Calculated properties

Formula  Symmetry  Method  Result
MgGeO3 ilmenite  -  r²SCAN  strongest IR peak position 511 1/cm; band strength A of the most intense IR absorption 1123 km/mol; total infrared absorption intensity 3370 km/mol; ωLO,max 758 1/cm
Na2MgHfSe4  P2/m  r²SCAN  Bader partial charge averaged over Na sites 0.86 e; Bader partial charge averaged over Mg sites 1.69 e; Bader partial charge averaged over Hf sites 2.15 e; Bader partial charge averaged over Se sites -1.39 e